{"compound": "ilmenite LiNbO3", "method": "r²SCAN", "volume of the conventional unit cell (hexagonal axes, Z = 6) [Å³]": 334.2}
{"compound": "TaSiC2", "space_group": "P-4m2", "method": "DFT-LDA", "volume of the unit cell [Å³]": 95.01, "number of formula units Z": 2, "volume per atom [Å³]": 11.88}
{"compound": "rock-salt CdTe", "space_group": "Fm-3m", "method": "SCAN", "unit-cell volume (8 atoms) [Å³]": 221.0, "volume per atom [Å³]": 27.63}
{"compound": "TlBiF6", "space_group": "Fm-3m", "method": "r²SCAN", "unit-cell volume [Å³]": 831.0, "number of formula units Z": 4}
{"compound": "Cs2RhF7", "space_group": "Fmmm", "method": "r²SCAN", "volume of the conventional unit cell (80 atoms) [Å³]": 1538, "volume per atom [Å³]": 19.22}
{"compound": "BiAuO2", "space_group": "P63/mmc", "method": "r²SCAN", "unit cell volume [Å³]": 147.4, "number of atoms in the cell": 8, "volume per atom [Å³]": 18.42}
{"compound": "FeSn", "space_group": "Cmmm", "method": "BEEF-vdW", "volume of the unit cell [Å³]": 221.0, "number of formula units Z": 6, "volume per atom [Å³]": 18.42}
{"compound": "Zr2Pt2GaBi", "space_group": "I-42d", "method": "r²SCAN", "volume of the conventional unit cell [Å³]": 512.4, "number of formula units Z": 4}